Simulation summary

compound & space group & system & experiment & functional & remark & result \\
\hline
tetragonal RhSnSbO6 & P42nm, No. 102 & - & - & r2SCAN meta-GGA & - & highest thickness-shear piezoelectric coupling K² 0.0 %; maximum e31,f of a clamped film 0.07 C/m2; energy harvesting figure of merit in the optimum orientation 0.06 GPa \\
triclinic C6H6B2O4F2 & P-1, No. 2 & - & - & HSE06 hybrid DFT & - & calculated band gap Eg 3.84 eV \\
cubic Sr2NiTaO6 & Fm-3m, No. 225 & - & - & LDA+U & - & D(E) averaged from about 0.2 eV below to about 0.2 eV above EF 0.133 states/eV per atom; spin polarization near the Fermi level 97.37 %; maximum spin magnetic moment on a single atom 1.343 μ_B \\
orthorhombic C2H6N4O4PRb & Fdd2, No. 43 & - & - & r2SCAN+rVV10 shifted to the HSE06 gap & - & a-axis refractive index at 589 nm 1.65; refractive index n along [010] at λ = 589 nm 1.69; refractive index for 589 nm light polarised parallel to the c-axis 1.58 \\
trigonal Li2BaMnV2O8 & P-3, No. 147 & 300 K & - & r2SCAN+U & - & ω at 50% κph accumulation 55 cm⁻¹; ω at 90% κph accumulation 232 cm⁻¹ \\
orthorhombic Nb2CuSi2 & Immm, No. 71 & (100) face, film 7.3 angstroms in thickness & - & WC & - & D(E) averaged from about 0.2 eV below to about 0.2 eV above EF 0.765 states/eV per atom \\
monoclinic Mo4Ga3Al17 & C2, No. 5 & - & - & DFT (PBEsol) & - & heat of formation -0.23 eV atom⁻¹ \\
corundum V2O3 & R-3c & -1% biaxial strain in the (10-10) plane & - & r2SCAN meta-GGA & - & net magnetic moment μ 0.80 μB per atom \\
monoclinic C4H4MnN8O2 & P21/c, No. 14 & - & - & r2SCAN+rVV10 & - & 11 component of the elastic stiffness tensor in Voigt notation 32.6 GPa; 12 component of the elastic stiffness tensor in Voigt notation 19.2 GPa; 13 component of the elastic stiffness tensor in Voigt notation 19.5 GPa; 22 component of the elastic stiffness tensor in Voigt notation 64.7 GPa; 23 component of the elastic stiffness tensor in Voigt notation 20.0 GPa; 33 component of the elastic stiffness tensor in Voigt notation 47.3 GPa \\
tetragonal V5Cr4Ni & P4/mmm, No. 123 & (101) face, film 11.3 angstroms in thickness & - & HISS & doubtful: it includes the strain energy of another functional's geometry & γ_surf 3.12 J/m2 \\
orthorhombic MgAg5 & Amm2, No. 38 & - & - & r2SCAN meta-GGA & - & mean atomic volume 17.5 Å³/atom \\
orthorhombic Sr2NiRh2 & Cmce, No. 64 & - & - & r2SCAN meta-GGA & - & 44 component of the elastic stiffness tensor in Voigt notation 31.6 GPa; 55 component of the elastic stiffness tensor in Voigt notation 40.8 GPa; 66 component of the elastic stiffness tensor in Voigt notation 23.3 GPa \\
orthorhombic Ga3SeP2 & Immm, No. 71 & - & - & r2SCAN meta-GGA & without LO-TO splitting & highest phonon wavenumber at q = 0 (without LO–TO splitting) 258 cm⁻¹ \\
monoclinic C3H6CrN2O6 & P21/m, No. 11 & (001) biaxial strain, ε∥ = -2.25%, ε⊥ = 0 & - & r2SCAN meta-GGA & doubtful & hole eff. mass (directional harmonic avg.) 4.622 m_e \\
rhombohedral Ag2CoMnCl6 & R3, No. 146 & - & - & r2SCAN+U & - & conduction-band effective mass 20.00 m_e \\
rhombohedral Rb3Sc3HfSe8 & R-3m, No. 166 & - & - & r2SCAN+rVV10 & - & magnitude of CQ(Sc) 2.11 MHz; maximum scandium nuclear quadrupole resonance (NQR) frequency 0.447 MHz; EFG tensor eigenvalue Vzz for Hf 0.52 ×10²¹ V/m²; η of the EFG at Hf 0.00; magnitude of CQ(Hf) 42.3 MHz; maximum hafnium nuclear quadrupole resonance (NQR) frequency 9.06 MHz \\
hexagonal Y2HfZn6 & P6/mmm, No. 191 & - & - & r2SCAN meta-GGA & - & Bader volume averaged over Y sites 15.8 Å3; Bader volume averaged over Hf sites 17.1 Å3; Bader volume averaged over Zn sites 19.8 Å3 \\
ZnGa2As2 & P3m1 & - & - & r2SCAN+rVV10 & - & heat of formation -0.33 eV atom⁻¹ \\
monoclinic PdBiAs2 & C2/m, No. 12 & - & - & r2SCAN meta-GGA & - & magnitude of CQ(As) 89.8 MHz; maximum arsenic nuclear quadrupole resonance (NQR) frequency 46.5 MHz \\
monoclinic HoTaO4 & C2/c, No. 15 & oxygen self-interstitial & - & r2SCAN with HSE06 band edges & - & full width at half maximum of the emission band at room temperature for hole capture at charge -1 0.80 eV \\
Na2NiZnO4 & P2/m & +2.4% uniaxial strain along [100], other dimensions held & - & r2SCAN meta-GGA & without LO-TO splitting & highest phonon wavenumber at q = 0 (without LO–TO splitting) 558 cm⁻¹ \\
hexagonal Zr2Co3Sn & P63/mmc, No. 194 & - & - & r2SCAN meta-GGA & - & bare plasma frequency ωpl 1.46 eV; vF,rms 1.71 ×10⁵ m/s; λ × ρ0 42.0 ×10⁻¹⁶ Ω m²; minimum plasma energy ħω_p 1.44 eV; largest principal value of ωp 1.48 eV; product of resistivity and electron mean free path along the most favourable axis 40.2 ×10⁻¹⁶ Ω m² \\
Re2O5(SO4)2 & Pba2 & - & - & r2SCAN+rVV10 & - & max. phonon frequency 1406 cm⁻¹; zone-center wavenumber νLO of the highest longitudinal mode 1406 cm⁻¹; first moment of the normalized phonon density of states 497 cm⁻¹; Debye temperature from the mean phonon frequency 954 K; maximum phonon gap 205 cm⁻¹; E_ZPE 92.5 meV atom⁻¹ \\
cubic Sr3CaO4 & Pm-3m, No. 221 & - & - & r2SCANh & - & high-frequency dielectric constant ε∞ 3.39; lowest optical phonon frequency ω_opt(Γ) 98 cm⁻¹; highest zone-centre vibrational frequency including the LO shift 502 cm⁻¹ \\
trigonal MgZnSnF6 & P312, No. 149 & - & - & HSE06 hybrid DFT & - & calculated band gap Eg 4.97 eV \\
Sr2LaGa4 & Immm & - & - & r2SCAN meta-GGA & - & resistivity × MFP, worst axis 113 ×10⁻¹⁶ Ω m² \\
4H-SiC channel with an a-Hf2Sc2O7 dielectric & - & - & - & r2SCAN with hybrid band edges & a learned potential made the glass & valence band offset (barrier for holes) 2.08 eV \\
tetragonal W2MoMn5B2 & P4/mbm, No. 127 & - & - & r2SCAN meta-GGA & - & EFG tensor eigenvalue Vzz for W 7.19 ×10²¹ V/m²; η of the EFG at W 0.33; EFG tensor eigenvalue Vzz for Mo -6.51 ×10²¹ V/m²; η of the EFG at Mo 0.05; magnitude of CQ(Mo) 3.46 MHz; maximum molybdenum nuclear quadrupole resonance (NQR) frequency 1.04 MHz \\
tetragonal YC2 & I4/mmm & - & - & r2SCAN meta-GGA & - & phonon free energy Fph(50 K) 81 meV atom⁻¹; phonon free energy Fph(100 K) 79 meV atom⁻¹; phonon free energy Fph(200 K) 70 meV atom⁻¹; phonon free energy Fph(298 K) 53 meV atom⁻¹; phonon free energy Fph(600 K) -34 meV atom⁻¹; phonon free energy Fph(1000 K) -202 meV atom⁻¹ \\
cubic MgCd3 & Pm-3m, No. 221 & - & MgCd3 (DO_19, P63/mmc): band gap = 0 eV (a metal, no gap) & DFT (PBEsol) & - & calculated band gap Eg 0.00 eV \\
film of W(110) on BeO(11−20) & - & - & - & r2SCAN+rVV10 with HSE06 band edges & - & Schottky barrier to the conduction band 5.01 eV \\
orthorhombic In2GaAlP4 & Amm2, No. 38 & - & Al0.25Ga0.25In0.5P (alloy, F-43m): band gap = 2.25 eV (disordered alloy, at direct-indirect crossover composition) & DFT (PBEsol) & - & calculated maximum gap around the Fermi energy 1.068 eV; calculated E_gap (HOMO-LUMO) 1.068 eV \\